At the rigid-ion Morse (force field) level, Mg6TiO8 in Fm-3m (+2% uniaxial strain along [001]) shows a strain energy of 2.056 meV per atom and a uniaxial stress σ (positive in tension) of 3.104 GPa.
According to r2SCAN, BaMgIrO6 in No. 149 has a bulk-to-shear modulus ratio of 2.57, a longitudinal speed of sound of 4.45 km/s, a S-wave velocity VS of 2.25 km/s, a Debye velocity of 2.53 km/s, a ΘD of 305 K and an amorphous limit of the lattice thermal conductivity of 0.82 W m-1 K-1.
At the r2SCAN+SOC level, conduction-band electrons in Rb3Au3Sb2 in No. 166 shows a S at carrier concentration 1e+18 cm⁻³ and T = 600 K of -485 μV K⁻¹, a S at carrier concentration 1e+19 cm⁻³ and T = 600 K of -293 μV K⁻¹, a S at carrier concentration 1e+20 cm⁻³ and T = 600 K of -151 μV K⁻¹ and a S at carrier concentration 1e+21 cm⁻³ and T = 600 K of -73 μV K⁻¹.
According to HSE06+SOC, p-type carriers in In2Sn3S7 in No. 11 has a S at carrier concentration 1e+18 cm⁻³ and T = 900 K of 482 μV K⁻¹, a S at carrier concentration 1e+19 cm⁻³ and T = 900 K of 424 μV K⁻¹, a S at carrier concentration 1e+20 cm⁻³ and T = 900 K of 231 μV K⁻¹ and a S at carrier concentration 1e+21 cm⁻³ and T = 900 K of 81 μV K⁻¹.
At the r2SCAN level, Ba5RaAs3I3 in No. 8 shows an atomic volume of 43 Å³/atom.
At the r2SCAN level, the (11-20) facet of skutterudite Co2Ge3S3 in No. 148 (outermost layer half a layer of S, subsurface Ge, from the bulk band edges) shows a surface electron affinity (EA) of 4.0 eV.
At the r2SCAN level, the (10-12) surface of Ti2SnO6 in P-31m shows a surface energy per unit area of 1.0 J/m^2.
According to r2SCAN, KLaSe2 in R-3m has a ΔHf of -2.1 eV/atom.
At the r2SCAN with HSE06 band edges level, substitutional titanium on the aluminum site in CaAl2SiO6 in No. 9 (site 4a at 0.3 0.4 0.97) (remark: further charges may be stable) shows a number of singly occupied orbitals in the +1 charge state of 0.00, a number of singly occupied orbitals in the 0 charge state of 1 and a number of singly occupied orbitals in the -2 charge state of 1.
According to r2SCAN+rVV10, HfTe3(001) on top of Nb2AlC(0001) has a work of separation of 2.29 J/m^2, a minimum distance across the interface d_min of 2.73 Å and a work function of HfTe3 minus that of Nb2AlC of -0.00469 eV.
According to r2SCAN+U and HSE06, Sr3Fe2WO9 in No. 12 has a static εr of 38.
According to r2SCAN+SOC, p-type carriers in CdInPSe in No. 160 (remark: The undoped crystal's own electrons and holes change the coefficient by 10 μV/K or more up to 10¹⁸ per cm³ at 900 K, and the second set's often at heavier doping and lower temperature too. Those values hang on the gap, and on giving electrons and holes the same relaxation time. r2SCAN usually makes a gap too narrow. HSE06 gives these bands a gap of 1.29 eV) has a S at carrier concentration 1e+18 cm⁻³ and T = 300 K of 469 μV K⁻¹, a S at carrier concentration 1e+19 cm⁻³ and T = 300 K of 283 μV K⁻¹, a S at carrier concentration 1e+20 cm⁻³ and T = 300 K of 136 μV K⁻¹ and a S at carrier concentration 1e+21 cm⁻³ and T = 300 K of 54 μV K⁻¹.
At the r2SCAN level, FeCuZn3 in No. 11 shows a plasma energy of 3.91 eV, an rms electron group velocity at EF of 4.72 ×10⁵ m/s, a ρλ of 16.5 ×10⁻¹⁶ Ω m², a smallest principal plasma frequency of 2.80 eV, a maximum plasma energy ħω_p of 5.31 eV and a product of resistivity and electron mean free path along the most favourable axis of 9.62 ×10⁻¹⁶ Ω m².
According to r2SCAN, Na2Am(CO3)(PO4) in No. 11 has an electron density-of-states effective mass of 8.3 m_0, an effective conduction band density of states (300 K) of 6e+20 per cm³, an energy separation to the next conduction band of the same spin of 0.00 eV, a spin splitting between the conduction band edges of 2.30 eV, an effective mass of a hole (m*h) of 5.5 m_0 and a m*_DOS,h of 4.9 m_0.
At the r2SCAN+rVV10 level, Tl2O2ClI in Pmm2 shows an atomic volume of 23 Å³/atom.
According to r2SCAN, half-Heusler HoAuSn has an elastic tensor component C11 of 149 GPa, an elastic tensor component C12 of 65.1 GPa and an elastic tensor component C44 of 53.2 GPa.
According to r2SCAN+rVV10, HfO2-Sc2O3-La2O3 glass (molar ratio 70.1:16.2:13.6) (remark: a learned potential made the glass; this method failed its lab check; its conductivities tend to be low) has a κAF at 600 K of 0.948 W m-1 K-1.
At the r2SCAN+SOC level, Ba2ZnGe2O7 in No. 113 shows a spin-orbit-induced spin splitting in the valence band of 1 meV and a spin splitting of the conduction band of 0.00 meV.
According to PBEsol, ZrAu4 in No. 87 has an atomic volume of 18 Å³/atom.
According to r2SCAN+rVV10, LiTlDyCl5 in C2/c has an E(VB) − E(VB−1) of 0.47 eV.
According to r2SCAN, NdOsO4 in Pna21 has an electron effective mass m* of 1.90 m_0.
According to r2SCAN, Ta3Cr8In in P3m1 has a real part of the relative permittivity at 633 nm of 7.8 and an imaginary part of the relative permittivity at 633 nm of 34.
According to HSE06, RbLiAlF5 in No. 15 has a calculated smallest direct band-gap energy Eg,dir of 9.58 eV.
At the r2SCAN level, La3Pd2Zn9 in No. 71 shows a shear modulus μ of 32.5 GPa, a tensile modulus of 85.8 GPa, a negative ratio of transverse to axial strain of 0.32, a density ρ of 7.57 g/cm^3, a bulk modulus (K) of 78.8 GPa and a universal elastic anisotropy index of 0.22.